r2SCAN gives hexagonal LaIr3Al2 (P6/mmm) a volume-specific absorption cross-section σ_abs/V of a small sphere in H₂O (400–700 nm) of 20 μm²/μm³ and a volume-specific absorption cross-section σ_abs/V of a small sphere in H₂O (700–1350 nm) of 4.5 μm²/μm³. r²SCAN+rVV10 with HSE06 band edges predicts that tetragonal BaAu2O4(101) contacted by tetragonal Nb3B2(100) (remark: this method failed a lab check: a barrier's change between two metals on one substrate) has an E_c − E_F at the interface of 1.48 eV and an E_F − E_v at the interface of 1.53 eV. r2SCAN gives cubic Pd2ZrGa (Fm-3m) a volume-specific absorption cross-section σ_abs/V of a small sphere in H₂O (400–700 nm) of 15 μm²/μm³ and a volume-specific absorption cross-section σ_abs/V of a small sphere in H₂O (700–1350 nm) of 8.2 μm²/μm³. r2SCAN predicts that tetragonal Sr4Zn (I4/m) has an elastic stiffness C16 of 5.0 GPa. r²SCAN+rVV10 gives monoclinic K2TlCdBr6 (P2_1/c) an avg. Bader vol. (K) of 22.1 Å3, an avg. Bader vol. (Tl) of 24.2 Å3, an avg. Bader vol. (Cd) of 17.0 Å3 and an avg. Bader vol. (Br) of 39.2 Å3. r2SCAN gives tetragonal ordered Zr0.2Ti0.8Mn (P4/mmm) an avg. Bader vol. (Zr) of 17.2 Å3, an avg. Bader vol. (Ti) of 11.0 Å3 and an avg. Bader vol. (Mn) of 18.1 Å3. HSE06 predicts that the (110) surface of orthorhombic HfGe (Cmcm) (thickness t = 10.4 Å) (remark: doubtful: it includes the strain energy of another functional's geometry) has a surface energy of 2.23 J/m². r2SCAN predicts that orthorhombic Y2HfNiCu2Al3 (Amm2) has a principal EFG component V_zz at the Y site of -3.09 ×10²¹ V/m², an EFG asymmetry (Y) of 0.80, a principal EFG component V_zz at the Hf site of -6.29 ×10²¹ V/m², an EFG asymmetry (Hf) of 0.39, a modulus of the hafnium nuclear quadrupole coupling e²Qq/h of 512 MHz and a frequency of the uppermost Hf NQR line of 108 MHz.